cesium technetium fluoride (CsTcF₈) (P4/nmm)
functional: r²SCAN
ΔE_hull: 0.0 meV atom⁻¹
cohesion energy: 3.64 eV per atom
ρ: 4.06 g/cm³

molybdenum platinum germanide (Mo₁₂PtGe₃) (Pmmm), Ga_Ge center (site 2 of 2), substitution level 1/6
functional: r²SCAN
N(E) within ~0.4 eV of E_F: 0.507 states/eV per atom

NiCu₆Ga intermetallic (I4/mmm)
functional: r²SCAN
NN Cu–Cu separation: 2.50 Å
first-neighbor distance r(Ni–Ga): 2.50 Å

IrPd₂Zn₅ intermetallic (I4/mmm)
functional: r²SCAN
width of the photon-energy range with hyperbolic dispersion: 0.00 eV
interband ε_2 averaged over 800–2500 nm: 42